Compound, Symmetry, Theory, Result
Sc3Mg13, "Amm2, No. 38", DFT-r2SCAN, ρλ along the worst axis 28.6 ×10⁻¹⁶ Ω m²
ScCo3Si2, "P6/mmm, No. 191", DFT-r2SCAN, ρλ along the worst axis 32.1 ×10⁻¹⁶ Ω m²
Hf6FeZn5, "Immm, No. 71", DFT-r2SCAN, ρλ along the worst axis 35.6 ×10⁻¹⁶ Ω m²; degree of spin polarization of the current 25 %
BaMgAl, "Pnma, No. 62", DFT-r2SCAN, ρλ along the worst axis 25.3 ×10⁻¹⁶ Ω m²
Mg8Zn2Al, "Immm, No. 71", DFT-r2SCAN, ρλ along the worst axis 15.9 ×10⁻¹⁶ Ω m²
TaRh2Zn, "I4/mmm, No. 139", DFT-r2SCAN, ρλ along the worst axis 37.3 ×10⁻¹⁶ Ω m²
Y2Co2In2C, "C2/m, No. 12", DFT-r2SCAN, ρλ along the worst axis 62.9 ×10⁻¹⁶ Ω m²
SrRuGa2, "R-3m, No. 166", DFT-r2SCAN, ρλ along the worst axis 140 ×10⁻¹⁶ Ω m²
SrAg6Ga2, "P4/mmm, No. 123", DFT-r2SCAN, ρλ along the worst axis 18.2 ×10⁻¹⁶ Ω m²
HfTiN, "Cmmm, No. 65", DFT-r2SCAN, ρλ along the worst axis 26.5 ×10⁻¹⁶ Ω m²
Fe3Ni3Al2, "Pmmm, No. 47", DFT-r2SCAN, ρλ along the worst axis 11.4 ×10⁻¹⁶ Ω m²; degree of spin polarization of the current 72 %
Ba3Cu4Al2, "C2/m, No. 12", DFT-r2SCAN, ρλ along the worst axis 56.8 ×10⁻¹⁶ Ω m²
Y5BTe4, "I4, No. 79", r2SCAN+rVV10, ρλ along the worst axis 28.9 ×10⁻¹⁶ Ω m²
BaPdPtGa5, "Imm2, No. 44", DFT-r2SCAN, ρλ along the worst axis 24.5 ×10⁻¹⁶ Ω m²
SrTiPt, "P4/nmm, No. 129", DFT-r2SCAN, ρλ along the worst axis 96.1 ×10⁻¹⁶ Ω m²
TiPt2Cu, I4/mmm, DFT-r2SCAN, ρλ along the worst axis 18.2 ×10⁻¹⁶ Ω m²
Ir2Si, "Pnma, No. 62", DFT-r2SCAN, ρλ along the worst axis 24.5 ×10⁻¹⁶ Ω m²
Co2ZrGa, "P63/mmc, No. 194", DFT-r2SCAN, ρλ along the worst axis 29.3 ×10⁻¹⁶ Ω m²
NiAsP, "Pmn21, No. 31", DFT-r2SCAN, ρλ along the worst axis 25.3 ×10⁻¹⁶ Ω m²
Ta2V4C3P3, "C2/c, No. 15", DFT-r2SCAN, ρλ along the worst axis 17.0 ×10⁻¹⁶ Ω m²
Y5CuS4, "C2/m, No. 12", DFT-r2SCAN, ρλ along the worst axis 35.5 ×10⁻¹⁶ Ω m²
Fe3RuRh12, "P4/mmm, No. 123", DFT-r2SCAN, ρλ along the worst axis 17.8 ×10⁻¹⁶ Ω m²; degree of spin polarization of the current -4 %
CrP4, Cc, DFT-r2SCAN, ρλ along the worst axis 138 ×10⁻¹⁶ Ω m²
Mg2ZrNi, "P4mm, No. 99", DFT-r2SCAN, ρλ along the worst axis 14.3 ×10⁻¹⁶ Ω m²; degree of spin polarization of the current -6 %